At the HSE06 with spin–orbit coupling level, open-framework Si (Si24) in Cmcm shows a undoped Seebeck coefficient (600 K) of -38 μV/K and a undoped Seebeck coefficient (900 K) of -54 μV/K.
According to DFT (r2SCAN), monoclinic RuWSc2C3 in Cm has a mean Bader basin volume (Sc) of 10.1 Å³, a mean Bader basin volume (W) of 16.5 Å³, a mean Bader basin volume (Ru) of 16.9 Å³ and a mean Bader basin volume (C) of 12.2 Å³.
According to r²SCAN with HSE06 band edges, rhombohedral SnCu4P10 in R3m has a p type limit above valence band of 0.07 eV and a n type limit below conduction band of -0.66 eV.
At the r²SCAN+rVV10 level, the (001) surface of BaZnCl4 in Pbcn (ending in Cl over Cl and BaZn, from the bulk band edges) shows a surface ionization energy of 8.1 eV.
According to r²SCAN+U, monoclinic MnVO4·H2O in C2/c has an energy above hull of 0.0 meV/atom and a density of 3.10 g/cm³.
At the r²SCAN+rVV10 level, trigonal Zn2KRbAs2 in P-3m1 shows a mean Bader charge (Rb) of 0.74 e, a mean Bader charge (K) of 0.76 e, a mean Bader charge (Zn) of 0.37 e and a mean Bader charge (As) of -1.12 e.
According to DFT (r2SCAN), rhombohedral GaScCO in R-3m (remark: without LO-TO splitting) has a highest zone-center phonon frequency of 663 cm-1.
At the DFT-PBEsol level, alpha-WNbLiO6(100) (9.4 Å film) shows a mean distance to the nearest neighbour of 1.839 Å, a distance between the film's outermost nuclei of 9.329 Å and a shortest distance between two atoms of 1.755 Å.
According to DFT (r2SCAN), Ba2Pt2Cu in Immm has a plasma frequency of 3.60 eV, a rms Fermi velocity of 6.21 ×10⁵ m/s, a resistivity times mean free path of 25.4 ×10⁻¹⁶ Ω m², a lowest plasma frequency of 2.18 eV, a highest plasma frequency of 4.55 eV and a resistivity times mean free path along best axis of 19.5 ×10⁻¹⁶ Ω m².
According to DFT (r2SCAN), orthorhombic Be6Ni5(101) in Immm (no spin) has a surface energy of 2.4 J/m2.
According to DFT (r2SCAN), hexagonal potassium iodate in P63 has a lowest optical phonon at the zone centre (negative if imaginary) of 37.07 cm⁻¹.
According to DFT (r2SCAN), orthorhombic ZrMgSr2S5 in Cmc21 has an electron density of states mass of 1.3 m_e, an effective density of conduction states at 300 K of 3.7e+19 per cm³, a distance to the next conduction band of 0.09 eV, a hole mass of 0.94 m_e, a hole density of states mass of 1.1 m_e and an effective density of valence states at 300 K of 2.7e+19 per cm³.
According to DFT (r2SCAN), orthorhombic IrRu7O16(011) in Immm (terminated by half a plane of Ru over O, RuO2, O, Ru, O, RuO2, O, Ru, O and RuO2) has a work function of 5.0 eV.
At the hybrid DFT (HSE06) level, a neutral missing W atom in tetragonal W4VO12 in I4/mmm (34-atom cell) shows a density of states within about 0.4 eV of the Fermi level of 0.087 states/eV per atom and a spin polarisation near the Fermi level of 8.00 %.
At the HSEsol level, ε-tricobalt nitride shows a calculated band gap of 0.0 eV.
According to r²SCAN+rVV10, monoclinic PuTl2SbSe4 in P2/m has a mean electron effective mass of 0.27 m_e.